Calculated properties

Q: What does r2SCAN give for Hf$_{7}$Ga$_{2}$O$_{6}$ in C2/m, no. 12?
A: The average distance from the Hf site to the atoms in its nearest-neighbour shell is 2.202 Å.